First-principles data

| crystal | space group | case | functional | remark | ΔHf [eV atom⁻¹] |
|---|---|---|---|---|---|
| Pb3ZnS4 | Pmm2 | - | r²SCAN | - | -0.6 |
| BiAlS2 | P3m1, trigonal | - | r2SCAN+rVV10 | - | -0.9 |
| SrCaNi(PO4)2 | P-1, triclinic | - | r2SCAN+U | - | -2.8 |
| Tl2RaBr8 | C2/m, monoclinic | - | r2SCAN+rVV10 | - | -1.0 |
| Ni7InP2 | I4/mmm, tetragonal | - | r²SCAN | - | -0.4 |
| Ru4ZnAl5 | P4/mmm, tetragonal | - | r²SCAN | - | -0.6 |
| LaPtSn2 | Immm, orthorhombic | - | r²SCAN | - | -0.9 |
| ZnZr3N | Pmmm, orthorhombic | - | MACE-MPA-0 (machine-learned potential) | - | -0.8 |
| Mo2AsP | Pmm2 | - | r²SCAN | - | -0.5 |
| NaLiTe | Pnma, orthorhombic | - | PET-OMat-S (machine-learned potential) | - | -1.0 |
| BaAg2AlF8 | P-1 | - | r²SCAN | - | -2.8 |
| Cs3Tl3PbBr8 | R-3m, rhombohedral | - | r2SCAN+rVV10 | - | -1.4 |
| Mo2Rh3 | I4/mmm, tetragonal | - | RPA@r2SCAN | doubtful: it includes the strain energy of another functional's geometry | 0.1 |
| ScZrBi | I4/mmm, tetragonal | - | r²SCAN | - | -0.6 |
| Ag5Cu3 | P4/mmm | - | rMS-RPBEl | doubtful: it includes the strain energy of another functional's geometry | 0.0 |
| HfPd5Zn | P4/mmm | - | LDA | - | -0.6 |
| Mn4Al3 | I4/mmm, tetragonal | non-spin-polarized | r²SCAN | - | 0.0 |
| AuCuSb2 | Amm2, orthorhombic | - | r2SCAN+SOC | - | 0.0 |
| MnRhTe | F-43m, cubic | - | r²SCAN | - | -0.5 |
| Cd2GeSe4 | I-4 | - | PET-MAD-S 1.6 (machine-learned potential) | - | -0.6 |
| Sc2AgSi2 | P4/mbm, tetragonal | - | LDA | - | -0.7 |
| KAlGeO4 | P2_1, monoclinic | - | r²SCAN | - | -2.5 |
| Pb16HTe16 | I4mm | no spin | r²SCAN | - | -0.4 |
| V4NiGaC2 | P-6m2, hexagonal | - | MS1 | - | -0.4 |